crystal & space group & method & remark & magnetic moment [μB/formula unit] \\
\hline
La2BiTeI & R3m & r²SCAN+rVV10 & - & 0.00 \\
SrCu$_9$Si$_4$ & I4/mcm & r2SCAN & - & 0.00 \\
SrLaBrF$_4$ & R3m & r²SCAN+D3 & - & 0.00 \\
Zn$_5$Se$_4$S & I$\bar{4}$ & HSE06 & - & 0.00 \\
Fe$_4$Co$_4$Si$_3$Ge & Pm & vdW-DF-cx & another spin order may be lower & 10.28 \\
Nb$_2$NiSi$_2$ & C2/m & r2SCAN & - & 0.00 \\
Gd$_2$Mn$_2$Si$_2$C & C2/m & r2SCAN & the magnetic order is undecided & 14.07 \\
Li$_2$HfN$_2$ & P4$_2$/nnm & r2SCAN & - & 0.00 \\
LaZrSbO6 & P312 & PBE & - & 0.00 \\
Cu$_2$Al$_4$Te$_7$ & C2 & r2SCAN & - & 0.00 \\
BiAl7Si16O42(O2)3 & P1 & r²SCAN+rVV10 & - & 0.00 \\
Y$_5$Mg$_4$ & P6$_3$/mcm & r2SCAN & - & 0.00 \\